Calculated properties

| Formula | Space group | Functional | Largest coupling of a longitudinal thickness vibration [%] | Largest longitudinal piezoelectric voltage coefficient [mV m/N] | Largest harvesting figure e31,f²/ε [GPa] | Largest coupling of a shear thickness vibration [%] |
|---|---|---|---|---|---|---|
| MnO₇Y₃ | #20 | r2SCAN, with HSE06's ε∞ | 0.0 | 4.1 | 0.1 | 0.1 |